DFT results

Bi1 N2 S1 Ti4 (space group P-6m2, #187) by DFT (PBEsol) -> volume of the conventional unit cell (Z = 1) 107.0 Å³
Au1 Cu2 Sn2 (space group P3m1, #156) by DFT (PBEsol) -> volume of the conventional unit cell (5 atoms) 91.12 Å³, volume per atom 18.22 Å³
Cs2SnPbSb2 (space group Pm) by r²SCAN+rVV10 -> volume of the conventional unit cell (6 atoms) 249.6 Å³
Ga2AlPAs2 (space group Imm2) by DFT-LDA -> volume of the conventional unit cell 258.7 Å³, number of formula units Z 2
Ni2GaAs (space group P21/c) by DFT (r2SCAN) -> volume of the conventional unit cell 214.6 Å³, number of formula units Z 4, volume per atom 13.41 Å³
As1 Ca1 (space group P6_3/mmc, #194) by r²SCAN+rVV10 -> volume of the conventional unit cell (4 atoms) 103.0 Å³, volume per atom 25.76 Å³
Fe1 Mn2 (space group I4/mmm, #139) by DFT (r2SCAN) -> volume of the conventional unit cell 77.94 Å³, number of formula units Z 2
sulfur (S) (space group Cmcm, #63) by DFT-LDA (remark: doubtful: it relaxed to a cell whose proportions differ from the given one's by over 8%) -> volume of the conventional unit cell (8 atoms) 165.7 Å³, volume per atom 20.71 Å³
Mg1 Se2 Te1 Zn2 (space group P3m1, #156) by hybrid DFT (HSE06) -> volume of the conventional unit cell 314.1 Å³, number of atoms in the cell 12, volume per atom 26.18 Å³
As1 Te1 Zn1 (space group Pmn2_1, #31) by SG4 -> volume of the conventional unit cell 135.1 Å³, number of formula units Z 2
N2 Y3 (space group P-3m1, #164) by hybrid DFT (HSE06) -> volume of the conventional unit cell (Z = 1) 91.32 Å³
RhTeI (space group P3m1) by rev-vdW-DF2 -> volume of the conventional unit cell 81.90 Å³, number of formula units Z 1
YCuIn2 (space group I4/mmm) by DFT (r2SCAN) -> volume of the conventional unit cell (Z = 4) 341.6 Å³
As4 Ge1 Si1 Zn2 (space group I-4, #82) by DFT (PBE) -> volume of the conventional unit cell 365.6 Å³, number of atoms in the cell 16, volume per atom 22.85 Å³
C1 N3 Ti2 Zr2 (space group R-3m, #166) by MACE-MPA-0 (machine-learned potential) -> volume of the conventional unit cell (hexagonal axes, 24 atoms) 265.4 Å³
HgBi2 (space group P-3m1) by hybrid DFT (HSE06) (remark: doubtful: it relaxed to a cell whose proportions differ from the given one's by over 8%) -> volume of the conventional unit cell 103.3 Å³, number of atoms in the cell 3, volume per atom 34.43 Å³